Calculated properties

Calculations on Zn5CuHf6 (Immm, no. 71) with GGA-PBEsol yield a unit cell volume (24 atoms) of 411.3 Å³ and a volume per atom of 17.14 Å³.
With GGA-PBEsol, we obtain for OsIr7Al8 (Pm-3m) a volume of the conventional unit cell (Z = 1) of 213.3 Å³.
Calculations on RhRuHf6 (I4/mmm, no. 139) with r²SCAN yield a volume of the unit cell of 311.9 Å³, a number of formula units Z of 2 and a volume per atom of 19.49 Å³.
With GGA-PBEsol, we obtain for ZrHfO4 (P-4m2, no. 115) a volume of the unit cell (6 atoms) of 65.96 Å³ and a volume per atom of 10.99 Å³.